First-principles data

CrLi$_2$O$_4$V in C2/m was studied in r2SCAN+U, where its lattice vibrational entropy at 50 K equals 2.4 J/(mol K), its lattice vibrational entropy at 100 K equals 16.0 J/(mol K), its lattice vibrational entropy at 200 K equals 67.2 J/(mol K), its lattice vibrational entropy at 298 K equals 119.2 J/(mol K), its lattice vibrational entropy at 600 K equals 237.6 J/(mol K) and its lattice vibrational entropy at 1000 K equals 335.2 J/(mol K).
C$_3$GaNSi$_3$ in Pm was studied in DFT-r2SCAN, where its lattice vibrational entropy at 50 K equals 1.6 J/(mol K), its lattice vibrational entropy at 100 K equals 10.4 J/(mol K), its lattice vibrational entropy at 200 K equals 43.2 J/(mol K), its lattice vibrational entropy at 298 K equals 80.0 J/(mol K), its lattice vibrational entropy at 600 K equals 181.6 J/(mol K) and its lattice vibrational entropy at 1000 K equals 272.8 J/(mol K).
Within DFT-r2SCAN, Ca$_4$IrO$_6$ in R-3c is found to have a lattice vibrational entropy at 50 K of 11 J/(mol K), a lattice vibrational entropy at 100 K of 52 J/(mol K), a lattice vibrational entropy at 200 K of 148 J/(mol K), a lattice vibrational entropy at 298 K of 231 J/(mol K), a lattice vibrational entropy at 600 K of 403 J/(mol K) and a lattice vibrational entropy at 1000 K of 538 J/(mol K).
Within r2SCAN+rVV10, O$_3$Sn$_2$ in R-3 is found to have a lattice vibrational entropy at 50 K of 11.0 J/(mol K), a lattice vibrational entropy at 100 K of 32.5 J/(mol K), a lattice vibrational entropy at 200 K of 75.0 J/(mol K), a lattice vibrational entropy at 298 K of 111.0 J/(mol K), a lattice vibrational entropy at 600 K of 187.0 J/(mol K) and a lattice vibrational entropy at 1000 K of 248.0 J/(mol K).
CuF3 in R-3c was studied in DFT-r2SCAN, where its lattice vibrational entropy at 50 K equals 3.6 J/(mol K), its lattice vibrational entropy at 100 K equals 17.6 J/(mol K), its lattice vibrational entropy at 200 K equals 52.4 J/(mol K), its lattice vibrational entropy at 298 K equals 82.0 J/(mol K), its lattice vibrational entropy at 600 K equals 144.0 J/(mol K) and its lattice vibrational entropy at 1000 K equals 193.6 J/(mol K).
KH in Fm-3m was studied in DFT-r2SCAN, where its lattice vibrational entropy at 50 K equals 6.8 J/(mol K), its lattice vibrational entropy at 100 K equals 19.0 J/(mol K), its lattice vibrational entropy at 200 K equals 36.6 J/(mol K), its lattice vibrational entropy at 298 K equals 50.2 J/(mol K), its lattice vibrational entropy at 600 K equals 79.6 J/(mol K) and its lattice vibrational entropy at 1000 K equals 103.8 J/(mol K).
Within DFT-r2SCAN, Ba7Ti2Nb4O21 in R-3m is found to have a lattice vibrational entropy at 50 K of 61 J/(mol K), a lattice vibrational entropy at 100 K of 218 J/(mol K), a lattice vibrational entropy at 200 K of 527 J/(mol K), a lattice vibrational entropy at 298 K of 779 J/(mol K), a lattice vibrational entropy at 600 K of 1302 J/(mol K) and a lattice vibrational entropy at 1000 K of 1717 J/(mol K).
SnTeZr in P4/nmm was studied in DFT-r2SCAN, where its lattice vibrational entropy at 50 K equals 12.0 J/(mol K), its lattice vibrational entropy at 100 K equals 41.1 J/(mol K), its lattice vibrational entropy at 200 K equals 84.9 J/(mol K), its lattice vibrational entropy at 298 K equals 113.1 J/(mol K), its lattice vibrational entropy at 600 K equals 164.4 J/(mol K) and its lattice vibrational entropy at 1000 K equals 202.2 J/(mol K).
FFeNbO$_3$ in P2$_1$/m was studied in r2SCAN+U, where its lattice vibrational entropy at 50 K equals 7.8 J/(mol K), its lattice vibrational entropy at 100 K equals 32.4 J/(mol K), its lattice vibrational entropy at 200 K equals 85.2 J/(mol K), its lattice vibrational entropy at 298 K equals 128.4 J/(mol K), its lattice vibrational entropy at 600 K equals 219.0 J/(mol K) and its lattice vibrational entropy at 1000 K equals 292.2 J/(mol K).
Within DFT-r2SCAN, S$_2$Tb in P2$_1$/c is found to have a lattice vibrational entropy at 50 K of 9.0 J/(mol K), a lattice vibrational entropy at 100 K of 29.1 J/(mol K), a lattice vibrational entropy at 200 K of 65.7 J/(mol K), a lattice vibrational entropy at 298 K of 92.1 J/(mol K), a lattice vibrational entropy at 600 K of 141.9 J/(mol K) and a lattice vibrational entropy at 1000 K of 179.7 J/(mol K).
Within DFT-r2SCAN, SrCaSn2O6 in Pmc21 is found to have a lattice vibrational entropy at 50 K of 11 J/(mol K), a lattice vibrational entropy at 100 K of 50 J/(mol K), a lattice vibrational entropy at 200 K of 137 J/(mol K), a lattice vibrational entropy at 298 K of 210 J/(mol K), a lattice vibrational entropy at 600 K of 363 J/(mol K) and a lattice vibrational entropy at 1000 K of 486 J/(mol K).
As$_4$Ba$_2$Ga$_2$Sr in C2/m was studied in r2SCAN+rVV10, where its lattice vibrational entropy at 50 K equals 53.1 J/(mol K), its lattice vibrational entropy at 100 K equals 146.7 J/(mol K), its lattice vibrational entropy at 200 K equals 279.0 J/(mol K), its lattice vibrational entropy at 298 K equals 364.5 J/(mol K), its lattice vibrational entropy at 600 K equals 518.4 J/(mol K) and its lattice vibrational entropy at 1000 K equals 631.8 J/(mol K).